Calculated properties

Q: What does HSE06 with independent particles, at long wavelengths give for delafossite copper indium oxide?
A: The Δn(ω→0) (IPA on HSE06 bands) is 0.158 and the static refractive index (HSE06, independent-particle approximation) is 2.02.